DFT results

According to DFT (LDA), beta-cristobalite SiO2 (I-42d) has an energy difference ΔE with respect to the P3121 phase of 11.40 meV atom⁻¹.